{"formula": "delafossite palladium cobaltate", "sg": "R-3m, rhombohedral", "xc": "rVV10", "formation energy [eV per atom]": -1.03}
{"formula": "marcasite-type RuP2", "sg": "Pnnm", "xc": "DFT-r2SCAN", "max. principal κL (300 K, BTE, r2SCAN) [W/(m·K)]": 41.26, "mean κ_lat at 300 K with no phonon–isotope scattering (r2SCAN phonon BTE) [W/(m·K)]": 43.63, "relative weight of four-phonon processes in the scattering of heat-conducting phonons at 300 K (r2SCAN Boltzmann transport) [%]": 1.8, "phonon mean free path at which the normalized cumulative κL reaches 0.5 (BTE with r2SCAN, T = 300 K) [nm]": 82.0, "a-axis lattice thermal conductivity at 300 K (r2SCAN, phonon BTE) [W/(m·K)]": 39.52, "b-axis lattice thermal conductivity at 300 K from the Boltzmann transport equation with r2SCAN [W/(m·K)]": 39.99}